First-principles data

| compound | space group | theory | calculated minimum vertical band gap [eV] |
|---|---|---|---|
| RbN3 | P4/mmm | PBE0 | 5.758 |